Calculated properties

At the DFT (r2SCAN) level, Co4Pd2Pt (Cmmm) shows a μ_Pd of 0.27 μB and a μ_Pt of 0.33 μB.